Computed values

r2SCAN+rVV10 predicts that La4BiSbSe2 (P2/m) has a modulus of elasticity in shear of 35.1 GPa, an elastic modulus of 89.1 GPa, a Poisson coefficient of 0.27, a crystallographic density Dx of 6.83 g/cc, a bulk modulus (K) of 63.9 GPa and a universal anisotropy of 1.9. DFT-r2SCAN predicts that CsCl-type VRu has an unscreened plasma energy of the conduction electrons of 6.75 eV, a lowest-energy plasmon of 10.88 eV, a total solar absorptance of an opaque surface of 37 %, a luminous transmittance T_lum for a 10 nm thin film of 13 % and an average interband dielectric loss factor ε″ over the 800–2500 nm band of 27. HISS predicts that HfZrNiS4 (Cm) (ε_biax = +2% in the (001) plane, all other strains zero) has a calculated Eg of 1.3 eV. DFT-r2SCAN predicts that MgCoSb (P4/nmm) has a bulk resistivity times mean free path along the axis where the product is largest of 69.3 ×10⁻¹⁶ Ω m². DFT-r2SCAN predicts that Sr2AgIrO6 (P-1) has an average spin moment per Ag atom including induced moments of 0.50 μ_B and an average spin moment per Ir atom including induced moments of 2.49 μ_B. DFT-r2SCAN predicts that Na2GeOS2 (Cmc21) has a main component Vzz of the EFG tensor at Na of -1.07 ×10²¹ V/m², a (Vxx − Vyy)/Vzz at the Na site of 0.63, a Na quadrupolar coupling constant CQ (absolute value) of 2.69 MHz, a Na NQR frequency ν_NQR (highest line) of 1.43 MHz, a main component Vzz of the EFG tensor at Ge of -9.60 ×10²¹ V/m² and a (Vxx − Vyy)/Vzz at the Ge site of 0.37. PBEsol+DMFT predicts that a (11-20) film of MnCuGa (thickness: approx. 8 Å) has a calculated Eg of 0.0 eV. DFT-r2SCAN gives KGaTe2 (I4/mcm) a formation energy per atom of -0.8 eV atom⁻¹. PET-OMat-S (machine-learned potential) predicts that LaPdZn2Si (Imm2) has a formation energy per atom of -0.6 eV atom⁻¹. r2SCAN+rVV10 gives C19H14N4OS (P-1) an average Bader volume of C of 10.0 Å^3, an average Bader volume of H of 6.3 Å^3, an average Bader volume of O of 16.9 Å^3, an average Bader volume of N of 14.1 Å^3 and an average Bader volume of S of 27.1 Å^3. r2SCAN + spin-orbit coupling predicts that holes in BaTe2 (I4/mcm) (remark: The undoped crystal's own electrons and holes change the coefficient by 10 μV/K or more up to 10¹⁸ per cm³ at 600 K and up to 10¹⁹ at 900 K, and the second set's often at heavier doping and lower temperature too. Those values hang on the gap, and on giving electrons and holes the same relaxation time. r2SCAN usually makes a gap too narrow. HSE06 gives these bands a gap of 1.06 eV) has a maximum power factor divided by relaxation time at 300 K of 3.9 ×10¹⁰ W/(m K² s), a maximum power factor divided by relaxation time at 600 K of 11 ×10¹⁰ W/(m K² s) and a maximum power factor divided by relaxation time at 900 K of 21 ×10¹⁰ W/(m K² s). DFT-HSE06 gives ZnIn3BiTe4 (P1) a calculated Eg of 1.2 eV.